Simulation summary

Calculations on Sn4GeSi3 [Cm] with r2SCAN+rVV10 yield a formation enthalpy of 0.12 eV/atom.
Calculations on rhombohedral K2Na2HgP2 [R-3m] with r2SCAN+rVV10 yield a formation enthalpy of -0.44 eV/atom.